{"formula": "tetragonal F₂NiSn₂Te₂", "sg": "P-4m2", "xc": "DFT (r2SCAN)", "remark": "has imaginary modes; without LO-TO splitting", "highest optical phonon frequency at Γ [cm^-1]": 207}
{"formula": "monoclinic CoMnO₆Sb₂", "sg": "C2/c", "xc": "r2SCAN+U", "net spin moment [μ_B/atom]": 0.0}
{"formula": "trigonal AgAl₅", "sg": "P-3m1", "case": "Ni(Al) (site 1 of 3), 1 in every 20 substituted", "xc": "DFT (r2SCAN)", "unit cell dimension a [Å]": 2.885, "c-axis lattice parameter [Å]": 13.18, "average bond length at the dopant site (12 nearest neighbors) [Å]": 2.778, "atomic volume change ΔΩ/Ω0 [%]": -1.969}
{"formula": "dolomite-type C₂MgO₆Sr", "xc": "DFT (r2SCAN)", "remark": "without LO-TO splitting", "highest optical phonon frequency at Γ [cm^-1]": 1454}
{"formula": "orthorhombic B₂Ir", "sg": "Pmmn", "case": "external pressure of 10 GPa", "xc": "DFT (r2SCAN)", "density of electronic states g(E) within roughly 0.2 eV on either side of the Fermi level [states/eV per atom]": 0.254}
{"formula": "C-type Er₂O₇Si₂", "case": "600 K", "xc": "DFT (r2SCAN)", "median MFP of heat-carrying phonons [nm]": 21, "median vg of heat-carrying phonons [km s⁻¹]": 3.1, "thermal-conductivity-weighted median phonon lifetime [ps]": 5.4}
{"formula": "hexagonal AgBe₄O₇Sb", "sg": "P6₃mc", "xc": "DFT (r2SCAN)", "Ag 4d PDOS per atom integrated over occupied states": 9.9, "normalized first moment of the occupied Ag 4d projected density of states about the VBM [eV]": -1.17, "Sb 5s PDOS per atom integrated over occupied states": 0.7, "normalized first moment of the occupied Sb 5s projected density of states about the VBM [eV]": -8.93, "Sb 5p PDOS per atom integrated over occupied states": 1.1, "normalized first moment of the occupied Sb 5p projected density of states about the VBM [eV]": -5.60}
{"formula": "Mo(110) on top of YSi(010)", "xc": "r2SCAN+rVV10", "interfacial work of separation [J/m²]": 2.68, "effective work of adhesion min(W_sep, 2γ_metal) [J/m²]": 2.68, "wetting angle [°]": 102, "separation between the metal and substrate slabs [Å]": 1.82}
{"formula": "orthorhombic FeNi₂O₁₂P₃Sr", "sg": "Imma", "case": "600 K", "xc": "r2SCAN+U", "κL [W/(m K)]": 2.7, "isotope-pure lattice thermal conductivity (LTC) [W/(m K)]": 2.7, "lattice thermal conductivity at a grain size of 100 nm [W/(m K)]": 2.2, "lattice heat diffusivity [mm²/s]": 0.88, "volumetric specific heat at constant volume [MJ/(m³ K)]": 3.08, "heat-capacity-weighted anharmonic phonon linewidth as a percentage of frequency": 3.0}
{"formula": "BaLaReN4", "sg": "P21/m", "xc": "DFT (r2SCAN)", "E above hull [meV/atom]": 0.0, "crystal binding energy relative to isolated atoms [eV/atom]": 5.77, "calculated density [g/cm3]": 6.51, "energy of formation including the spin-orbit interaction [eV/atom]": -1.093}
{"formula": "cubic HgNi", "sg": "Pm-3m", "measured": "HgNi (AuCu (L1_0) type, P4/mmm): density 15.4 g/cm³ (X-ray density, X-ray diffraction)", "xc": "DFT (r2SCAN)", "calculated density [g/cm3]": 14.30, "ΔE vs. competing phases [meV/atom]": 234, "crystal binding energy relative to isolated atoms [eV/atom]": 2.33, "density of states at the Fermi energy [per eV per atom]": 0.58}
{"formula": "stibioclaudetite (AsO₃Sb)", "sg": "P2₁/c", "case": "vanadium incorporated on the arsenic sublattice", "xc": "hybrid DFT (HSE06)", "(+1/+2) charge transition level above the VBM [eV]": 0.85, "(+1/+2) charge transition level below the CBM [eV]": 3.65, "(0/+1) charge transition level above the VBM [eV]": 1.70, "(0/+1) charge transition level below the CBM [eV]": 2.80, "(−1/0) charge transition level above the VBM [eV]": 3.32, "(−1/0) charge transition level below the CBM [eV]": 1.18}
{"formula": "monoclinic Ba₂BrCINP", "sg": "Cm", "case": "m/n superlattice, m = 1, n = 1", "xc": "DD-RSH-CAM", "median photon energy hν for optical transitions [eV]": 8.514}
{"formula": "Al₀.₇₇B₀.₁₈Si₀.₀₅O₁.₅₂₅ glass", "xc": "r2SCAN+rVV10", "remark": "a learned potential made the glass", "mass density (ρ) [g/cm3]": 2.988, "elastic modulus [GPa]": 139.213, "mean coordination of the cations": 4.338, "bond length averaged over all bonds [Å]": 1.749, "formation energy per atom [eV/atom]": -3.069}
{"formula": "WCr2Rh9", "sg": "R3m", "xc": "DFT (r2SCAN)", "plasma energy [eV]": 4.42, "rms band velocity at the Fermi level [×10⁵ m/s]": 3.42, "ρλ [×10⁻¹⁶ Ω m²]": 9.36, "minimum plasma frequency [eV]": 3.33, "maximum plasma frequency [eV]": 4.87, "product of resistivity and electron mean free path along the most favourable axis [×10⁻¹⁶ Ω m²]": 7.92}
{"formula": "trigonal F₆GaMgNa", "sg": "P-31c", "xc": "DFT (r2SCAN)", "Vzz at the Na nucleus [×10²¹ V/m²]": -0.082, "η of the EFG at Na": 0.00, "magnitude of the Na quadrupole coupling constant [MHz]": 0.207, "frequency of the uppermost Na NQR line [MHz]": 0.104, "Vzz at the Mg nucleus [×10²¹ V/m²]": 0.69, "η of the EFG at Mg": 0.00}
{"formula": "AgCO2", "sg": "P21/c", "xc": "hybrid DFT (HSE06)", "calculated energy band gap [eV]": 4.0}
{"formula": "tetragonal Br₂CaIRb", "sg": "P4mm", "xc": "r2SCAN+rVV10", "Rb 4p PDOS per atom integrated over occupied states": 6.0, "normalized first moment of the occupied Rb 4p projected density of states about the VBM [eV]": -9.69, "I 5p PDOS per atom integrated over occupied states": 5.7, "normalized first moment of the occupied I 5p projected density of states about the VBM [eV]": -0.77, "Br 4p PDOS per atom integrated over occupied states": 5.8, "normalized first moment of the occupied Br 4p projected density of states about the VBM [eV]": -1.40}
{"formula": "orthorhombic GeNi₅", "sg": "Cmmm", "xc": "DFT (r2SCAN)", "stiffness coefficient c44 [GPa]": 124, "stiffness coefficient c55 [GPa]": 117, "stiffness coefficient c66 [GPa]": 120}
{"formula": "YBiF6", "sg": "Fm-3m", "xc": "DFT (r2SCAN)", "Vzz at the Y nucleus [×10²¹ V/m²]": 0.00, "Vzz at the Bi nucleus [×10²¹ V/m²]": 0.00, "Vzz at the F nucleus [×10²¹ V/m²]": 6.37, "η of the EFG at F": 0.00}
{"formula": "Pt₃Se₄Te₂", "case": "vanadium incorporated on the platinum sublattice (next to 3 Se and 3 Te) in a sheet, 1 in every 9 substituted", "xc": "PBEsol+SOC", "remark": "doubtful", "CBM depth below vacuum [eV]": 4.7}
{"formula": "hexagonal AgBaSb", "sg": "P6₃/mmc", "xc": "r2SCAN+rVV10", "remark": "may be too low, without LO-TO splitting", "frequency of the highest phonon mode [cm^-1]": 162}
{"formula": "V3Te4", "sg": "C2/m", "xc": "DFT (r2SCAN)", "heat of formation [eV/atom]": -0.6}
{"formula": "triclinic Br₆HTcTl", "sg": "P1", "xc": "r2SCAN+rVV10", "normalized first moment of the occupied H 1s projected density of states about the VBM [eV]": -6.17, "Br 4p PDOS per atom integrated over occupied states": 5.3, "normalized first moment of the occupied Br 4p projected density of states about the VBM [eV]": -2.08}